- Nd$_{2}$O$_{2}$(SO$_{4}$) (space group C2/c), (310) slab: r2SCAN+rVV10 (remark: 4f levels left out) valence band maximum below the vacuum level 6.51 eV
- Ba$_{2}$AgBi (space group Fm$\bar{3}$m), holes in the valence band: HSE06+SOC 900 K Seebeck coefficient when doped to 1e+18 carriers per cubic centimeter -17 μV/K, 900 K Seebeck coefficient when doped to 1e+19 carriers per cubic centimeter 23 μV/K, 900 K Seebeck coefficient when doped to 1e+20 carriers per cubic centimeter 195 μV/K, 900 K Seebeck coefficient when doped to 1e+21 carriers per cubic centimeter 103 μV/K
- SnTeSe (space group C2/m): r2SCAN+rVV10 Pugh's ratio B/G 1.91, longitudinal speed of sound 2.85 km s⁻¹, v$_{t}$ 1.58 km s⁻¹, average sound velocity 1.76 km s⁻¹, Debye temperature 170 K, minimum phonon thermal conductivity 0.35 W/(m·K)
- PuCo2Si2 (space group Fmmm): DFT-PBEsol largest Si–ligand distance in the first coordination shell 2.472 Å
- NaLiCe$_{2}$S$_{4}$ (space group Imma): DFT (r2SCAN) electron effective mass 0.89 m_e
- RaBOF3 (space group P21/c): DFT (r2SCAN) per-atom electron population of the occupied B(2p) states 0.9, centroid of the occupied B 2p PDOS (E$_{VBM}$ = 0) -5.26 eV, per-atom electron population of the occupied O(2p) states 5.0, centroid of the occupied O 2p PDOS (E$_{VBM}$ = 0) -2.10 eV, per-atom electron population of the occupied F(2p) states 5.7, centroid of the occupied F 2p PDOS (E$_{VBM}$ = 0) -2.57 eV
- ordered Ge$_{0.375}$Si$_{0.625}$ (space group R3m), +0.8% uniaxial deformation along [0001]: Tersoff (force field) (remark: without LO-TO splitting) top zone-centre optical mode 511 cm⁻¹
- Sr$_{3}$GeO$_{5}$ (space group I4/mcm): DFT (r2SCAN) per-atom electron population of the occupied Ge(4s) states 0.5, centroid of the occupied Ge 4s PDOS (E$_{VBM}$ = 0) -7.48 eV, per-atom electron population of the occupied Ge(4p) states 1.0, centroid of the occupied Ge 4p PDOS (E$_{VBM}$ = 0) -4.76 eV, per-atom electron population of the occupied O(2p) states 5.2, centroid of the occupied O 2p PDOS (E$_{VBM}$ = 0) -2.63 eV
- Zr$_{3}$Ru$_{4}$Sb (space group R$\bar{3}$m): DFT (r2SCAN) Bader partial charge averaged over Zr sites 1.59 e, Bader partial charge averaged over Ru sites -1.18 e, Bader partial charge averaged over Sb sites -0.06 e
- tetragonal Nb$_{4}$O$_{5}$(100) on tetragonal BaTiO$_{3}$(110): r2SCAN+rVV10 shortest distance across the interface 1.91 Å, interface dipole potential 0.304 eV
- Sc$_{4}$Pt$_{3}$In (space group R$\bar{3}$m): PET-OMat-S (machine-learned potential) elastic stiffness constant C$_{44}$ 12.88 GPa, polycrystalline Poisson's ratio ν (Hill average) 0.400, aggregate compressional wave velocity V$_{P}$ 3.886 km s⁻¹, transverse wave speed c$_{T}$ in a polycrystalline solid 1.587 km s⁻¹, elastic Debye temperature θ$_{D}$ 200.2 K
- Ti$_{3}$MoSi$_{4}$C$_{8}$ (space group R3m), P = 6 GPa: optB88-vdW calculated energy band gap 0.00 eV
- LiCoIrSi (space group F-43m), 1 + 1 superlattice: LDA (VWN) D(E) averaged from about 0.4 eV below to about 0.4 eV above E$_{F}$ 0.588 states/eV per atom
- In$_{2}$O$_{3}$ glass, S$_{O}$: hybrid DFT (HSE06) (remark: this method failed its lab check; a learned potential made the glass) std. dev. of the +1/0 charge transition level (above VBM, over sites) 0.10 eV, std. dev. of the +2/0 charge transition level (above VBM, over sites) 0.18 eV
- orpiment (As$_{2}$S$_{3}$), at T = 600 K: r2SCAN+rVV10 third- to second-order force ratio F$_{3}$/F$_{2}$ in percent at classical thermal displacements 22, four-phonon share of heat-carrying phonon scattering in per cent 15, percentage of κ$_{lat}$ carried by phonon coherences 10
- Ba$_{2}$Gd(CO$_{3}$)$_{2}$F$_{3}$ (space group Pbcn): r2SCAN and HSE06 highest polar longitudinal optical phonon frequency 1587 cm⁻¹
- ordered GaAs$_{0.25}$P$_{0.75}$ (space group P$\bar{4}$3m): DD-RSH-CAM with spin-orbit coupling calculated difference between the lowest direct and fundamental band gaps (E$_{dir}$ − E$_{g}$) in DD-RSH-CAM 0.00 eV
- CaPtSi (space group P2$_{1}$3), electrons as charge carriers: r2SCAN+SOC (remark: The undoped crystal's own electrons and holes change the coefficient by 10 μV/K or more up to 10²¹ per cm³ at 300 K, up to 10²¹ at 600 K and up to 10²¹ at 900 K, and the second set's often at heavier doping and lower temperature too. Those values, of which some even have their sign reversed, hang on the overlap, and on giving electrons and holes the same relaxation time. HSE06 gives these bands no gap) 300 K Seebeck coefficient when doped to 1e+18 carriers per cubic centimeter 8 μV/K, 300 K Seebeck coefficient when doped to 1e+19 carriers per cubic centimeter 8 μV/K, 300 K Seebeck coefficient when doped to 1e+20 carriers per cubic centimeter 8 μV/K, 300 K Seebeck coefficient when doped to 1e+21 carriers per cubic centimeter 8 μV/K
- Zr$_{x}$Ce$_{1-x}$O$_{2}$ (x = 0.75) (space group P2$_{1}$/c), random solid solution: hybrid DFT (HSE06) calculated E$_{g}$^SOC 3.62 eV
- LiSr$_{2}$(CN$_{2}$)Br$_{3}$ (space group Fd$\bar{3}$m): DFT (r2SCAN) electric field gradient asymmetry η at the carbon nucleus 0.00, principal component of the electric field gradient at the nitrogen site 1.14 ×10²¹ V/m², electric field gradient asymmetry η at the nitrogen nucleus 0.00, N quadrupolar coupling constant C$_{Q}$ (absolute value) 0.562 MHz, highest-frequency N NQR line 0.422 MHz, principal component of the electric field gradient at the bromine site -3.84 ×10²¹ V/m²
- Cu2FeSiSe4 (space group Pmn21): DFT (r2SCAN) shear modulus μ 28 GPa, E-modulus 73 GPa
- K$_{2}$ZrTaO$_{6}$ (space group Fm$\bar{3}$m), +1.5% biaxial strain parallel to (001): SevenNet-l3i5 (machine-learned potential) strain-induced change in total energy 6.571 meV/atom, half-trace of the in-plane stress tensor (compression negative) 4.802 GPa
- RaF$_{2}$ (space group Fm$\bar{3}$m): DFT (r2SCAN) formation energy -4.07 eV per atom
- Ba$_{3}$As$_{2}$P (space group P$\bar{6}$2m): r2SCAN+rVV10 P–P nearest-neighbor distance 2.25 Å, As–As nearest-neighbor distance 2.53 Å, distance between the nearest barium and phosphorus atoms 3.25 Å, distance between the nearest barium and arsenic atoms 3.29 Å
- Ca$_{6}$Mg$_{2}$N (space group Fm$\bar{3}$m): DFT (r2SCAN) volume 30.5 Å³/atom
- PbGe3 (space group P-4m2): WC volume 27.0 Å³/atom
- Rh$_{2}$GeSb (space group P2$_{1}$/m): DFT (r2SCAN) absorptive part ε$_{2}$ of the interband dielectric function averaged from 800 to 2500 nm 19
- C12H12N4NiO4 (space group Fddd): r2SCAN+rVV10 magnetic moment 0.00 μ_B/atom
- C20H36NiS8 (space group P-1): r2SCAN+rVV10 principal component of the electric field gradient at the nickel site -10.5 ×10²¹ V/m², electric field gradient asymmetry η at the nickel nucleus 0.63, Ni quadrupolar coupling constant C$_{Q}$ (absolute value) 41.0 MHz, highest-frequency Ni NQR line 21.8 MHz
- Rb2CeCu3F12 (space group R-3m): r2SCAN+U VBM offset between the two spin channels 0.09 eV, opposite-spin conduction band edge above the CBM 0.00 eV
- V$_{6}$CoPt (space group Pm$\bar{3}$): DFT (r2SCAN) real part of the dielectric constant at a wavelength of 633 nm -14, imaginary dielectric function ε$_{2}$(633 nm) 43
- D022 VPt3 (space group I4/mmm): DFT (r2SCAN) principal component of the electric field gradient at the vanadium site 0.28 ×10²¹ V/m², electric field gradient asymmetry η at the vanadium nucleus 0.55, V quadrupolar coupling constant C$_{Q}$ (absolute value) 0.350 MHz, highest-frequency V NQR line 0.073 MHz